Task: estimate the the Bethe-Salpeter equation (on r²SCAN's bands) result for Ba2 O6 Ti1 Zr1 [P4mm, No. 99].
Answer: BSE binding energy of the lowest singlet exciton 0.572 eV, energy separation from S1 to the first bright excitonic state 439 meV, total oscillator strength f_tot of the first bright exciton 0.18 per nm³, oscillator strength f of the lowest-energy bright exciton, maximized over light polarization 0.3 per nm³ and energy of the lowest singlet exciton relative to the lowest triplet 62.0 meV

Q: What does the Bethe-Salpeter equation (on r²SCAN's bands) give for antifluorite dipotassium oxide?
A: The BSE binding energy of the lowest singlet exciton is 0.761 eV, the energy separation from S1 to the first bright excitonic state is 0.000 meV, the total oscillator strength f_tot of the first bright exciton is 2.91 per nm³ and the oscillator strength f of the lowest-energy bright exciton, maximized over light polarization is 2.9 per nm³.

Q: What does the Bethe-Salpeter equation (on r²SCAN's bands) give for Rb2PdC2 [P-3m1]?
A: The BSE binding energy of the lowest singlet exciton is 0.463 eV, the energy separation from S1 to the first bright excitonic state is 55 meV, the energy of the first non-dark singlet exciton relative to the lowest singlet is 0.000 meV, the total oscillator strength f_tot of the first bright exciton is 4.49 per nm³, the oscillator strength f of the lowest-energy bright exciton, maximized over light polarization is 13.5 per nm³ and the energy of the lowest singlet exciton relative to the lowest triplet is 151.6 meV.

Q: What does the Bethe-Salpeter equation (on r²SCAN's bands) give for N2 Na3 O2 Re1 [Fmm2, No. 42]?
A: The BSE binding energy of the lowest singlet exciton is 2.356 eV, the energy separation from S1 to the first bright excitonic state is 0.000 meV, the total oscillator strength f_tot of the first bright exciton is 0.17 per nm³ and the energy of the lowest singlet exciton relative to the lowest triplet is 483.5 meV.

Task: estimate the the Bethe-Salpeter equation (on r²SCAN's bands) result for barium imide [I4mm, No. 107].
Answer: BSE binding energy of the lowest singlet exciton 0.263 eV, energy separation from S1 to the first bright excitonic state 0.000 meV and total oscillator strength f_tot of the first bright exciton 0.51 per nm³

Q: What does the Bethe-Salpeter equation (on r²SCAN's bands) give for Cl4 Ga1 N1 O1 [P1, No. 1]?
A: The BSE binding energy of the lowest singlet exciton is 1.340 eV, the energy separation from S1 to the first bright excitonic state is 537 meV, the total oscillator strength f_tot of the first bright exciton is 0.16 per nm³, the oscillator strength f of the lowest-energy bright exciton, maximized over light polarization is 0.5 per nm³ and the lowest-exciton singlet-triplet energy gap ΔEST is 340.7 meV.

Task: estimate the the Bethe-Salpeter equation (on r²SCAN's bands) result for F6 Ga1 Ta1 [Fm-3m, No. 225].
Answer: BSE binding energy of the lowest singlet exciton 1.729 eV, energy separation from S1 to the first bright excitonic state 0.000 meV, total oscillator strength f_tot of the first bright exciton 0.19 per nm³, oscillator strength f of the lowest-energy bright exciton, maximized over light polarization 0.2 per nm³ and energy of the lowest singlet exciton relative to the lowest triplet 1260.9 meV

Q: What does the Bethe-Salpeter equation (on r²SCAN's bands) give for RbMgSF [P3m1]?
A: The BSE binding energy of the lowest singlet exciton is 0.623 eV, the energy separation from S1 to the first bright excitonic state is 0.000 meV, the energy of the first non-dark singlet exciton relative to the lowest singlet is 0.000 meV, the total oscillator strength f_tot of the first bright exciton is 3.91 per nm³, the oscillator strength f of the lowest-energy bright exciton, maximized over light polarization is 5.9 per nm³ and the energy of the lowest singlet exciton relative to the lowest triplet is 104.4 meV.